Task: estimate the a learned potential, on slabs that it relaxed and DFT didn't result for Mn<sub>4</sub>SiBi<sub>2</sub> (I4/mcm).
Answer: mean surface energy of the equilibrium shape, from slabs that a learned potential relaxed and DFT didn't 0.85 J/m², share of the equilibrium shape on its main form of face, from slabs that a learned potential relaxed and DFT didn't 46 %, flatness of the equilibrium shape, from slabs that a learned potential relaxed and DFT didn't 1, elongation of the equilibrium shape, from slabs that a learned potential relaxed and DFT didn't 1.24 and sphericity of the equilibrium shape, from slabs that a learned potential relaxed and DFT didn't 0.93